Calculated properties

According to PBEsol, quasi-harmonic to first order, at constant pressure, with the electrons' part, if any, cubic Ac3Po4 (I-43d) has an isobaric heat capacity Cp at room temperature (PBEsol) of 181.3 J/(mol K).
According to PET-OMAD-S (machine-learned potential), hexagonal AgSrP (P63/mmc) has an entropy at 298.15 K of 113.88 J/(mol K).
At the PBEsol level, trigonal Cd2CaP2 (P-3m1) shows an entropy at 298.15 K of 172.40 J/(mol K).
At the PET-OMAD-S (machine-learned potential) level, rhombohedral MgGeSe3 (R-3) shows a lowest ω_opt(Γ) (< 0 if imaginary) of 73.56 cm^-1, an isotropically averaged linear thermal expansion coefficient (TEC) at room temperature of 10.94 10⁻⁶/K, a macroscopic Grüneisen parameter at room temperature of 1.119, an isobaric heat capacity at room temperature of 119.50 J/(mol K) and an entropy at 298.15 K of 175.35 J/(mol K).
According to PBEsol, harmonic, cubic NeCs2PdBr6 (Fm-3m) (element: Cs) has a ratio of upper to lower edge frequency of the lowest phonon band gap (PBEsol, 1 if no gap) of 1.33, a zero-point vibrational energy calculated with PBEsol of 18.3 meV atom⁻¹, a PBEsol vibrational entropy S_vib at 298 K of 508 J/(mol K), a PBEsol harmonic phonon heat capacity CV at 298 K of 243 J/(mol K), an average Cs vibrational frequency (PBEsol) of 40 cm^-1 and a 1D u_rms (Cs, 298 K, PBEsol) of 0.216 Å.
According to PET-OMAD-S (machine-learned potential), rock-salt ScS (Fm-3m) has an isotropically averaged linear thermal expansion coefficient (TEC) at room temperature of 10.26 10⁻⁶/K, a macroscopic Grüneisen parameter at room temperature of 1.493, an isobaric heat capacity at room temperature of 45.02 J/(mol K) and an entropy at 298.15 K of 50.40 J/(mol K).
In the lab, SiO2 (P3221) shows a linear thermal expansion coefficient of 14 10⁻⁶/K (low quartz, in the basal plane), a Grüneisen parameter of 0.66 (quartz), a heat capacity of 44.39 J/(mol K) (low quartz (α), 298 K) and a standard entropy of 41.8 J/(mol K) (quartz, 298 K, third-law calorimetry). According to PBEsol, alpha-quartz SiO2 (P3221) has a lowest ω_opt(Γ) (< 0 if imaginary) of 120.5 cm^-1, a CTE perpendicular to c at room temperature of 14.30 10⁻⁶/K, a macroscopic Grüneisen parameter at room temperature of 0.623, an isobaric heat capacity at room temperature of 45.51 J/(mol K) and an entropy at 298.15 K of 44.10 J/(mol K).
At the PBEsol, harmonic level, tetragonal Ni2ZrP2 (I4/mmm) shows a PBEsol highest phonon frequency ω_max of 455 cm^-1, a largest imaginary phonon frequency from PBEsol (shown as negative, 0 if none) of 0 cm^-1, a lowest zone-centre optic phonon wavenumber calculated with PBEsol (negative when imaginary) of 159 cm^-1 and a PBEsol harmonic phonon heat capacity CV at 298 K of 110.0 J/(mol K).
At the PBEsol level, cubic Ag4CdMg3 (Im-3m) shows an isotropically averaged linear thermal expansion coefficient (TEC) at room temperature of 20.64 10⁻⁶/K, a macroscopic Grüneisen parameter at room temperature of 2.190, an isobaric heat capacity at room temperature of 200.08 J/(mol K) and an entropy at 298.15 K of 317.12 J/(mol K).
When Mg2Sn (Fm-3m) is measured, the linear thermal expansion coefficient is 15 10⁻⁶/K (293 K), the Grüneisen parameter is 1.27 (high-temperature value, thermal expansion), the heat capacity is 72.5 J/(mol K) (300 K) and the standard entropy is 101.5 J/(mol K) (298 K). According to PBEsol, antifluorite Mg2Sn (Fm-3m) has an isotropically averaged linear thermal expansion coefficient (TEC) at room temperature of 17.31 10⁻⁶/K, a macroscopic Grüneisen parameter at room temperature of 1.502, an isobaric heat capacity at room temperature of 72.33 J/(mol K) and an entropy at 298.15 K of 103.92 J/(mol K).
According to PBEsol, L12 PtPd3 (Pm-3m) has an isotropically averaged linear thermal expansion coefficient (TEC) at room temperature of 9.582 10⁻⁶/K, a macroscopic Grüneisen parameter at room temperature of 2.293, an isobaric heat capacity at room temperature of 102.24 J/(mol K) and an entropy at 298.15 K of 146.92 J/(mol K).
According to a learned potential, harmonic, on a structure that the potential relaxed and DFT didn't, cubic Be22Hf6Li (Fm-3m) has an upper edge divided by lower edge of the lowest-frequency gap in the phonon spectrum computed with a machine-learning force field (1 without a gap) of 1.16, a vibrational zero-point energy calculated with a machine learning force field of 74.9 meV atom⁻¹ and a vibrational entropy at 298 K from a machine-learning potential of 470 J/(mol K).
At the PBEsol, quasi-harmonic to first order, at constant pressure, with the electrons' part, if any level, orthorhombic AlWB (Cmcm) shows an isobaric heat capacity Cp at room temperature (PBEsol) of 59.1 J/(mol K).
At the PBE level, Al2SbP (P-4m2) shows an isotropically averaged linear thermal expansion coefficient (TEC) at room temperature of 4.658 10⁻⁶/K, a macroscopic Grüneisen parameter at room temperature of 0.604, an isobaric heat capacity at room temperature of 88.24 J/(mol K) and an entropy at 298.15 K of 109.88 J/(mol K).
According to PET-OMAD-S (machine-learned potential), tetragonal TaZrCN (P4/mmm) has a lowest ω_opt(Γ) (< 0 if imaginary) of 166.6 cm^-1, an isotropically averaged linear thermal expansion coefficient (TEC) at room temperature of 5.734 10⁻⁶/K, a CTE perpendicular to c at room temperature of 6.329 10⁻⁶/K, a c-axis coefficient of thermal expansion (CTE) at room temperature of 4.546 10⁻⁶/K, a macroscopic Grüneisen parameter at room temperature of 1.668 and an isobaric heat capacity at room temperature of 76.72 J/(mol K).
At the r2SCAN, harmonic, at constant volume level, cubic ScBiBa2O6 (Fm-3m) shows a harmonic heat capacity at 298 K by r2SCAN of 209 J/(mol K).